Within r²SCAN, Zn2TiF8 (space group C2/m) is found to have a mean electron mass of 8.70 electron masses. K2B2S5 (space group Pnma) was studied in r2SCAN+rVV10, where its mean electron mass equals 1.80 electron masses.